Computed values

Task: estimate the DFT (LDA) result for AlB₃N₄ (Imm2).
Answer: volume of the conventional unit cell 154.2 Å³, number of atoms in the cell 16 and volume per atom 9.636 Å³